DFT results

Calculations on ScInSe2 (R-3m) (temperature: 600, bands: hse06) with Boltzmann transport with scattering in proportion to the density of states (r2SCAN's bands fitted to HSE06's, with spin-orbit coupling) yield a Seebeck coefficient S at 600 K and zero doping for a scattering rate proportional to the density of states of 391 μV K⁻¹.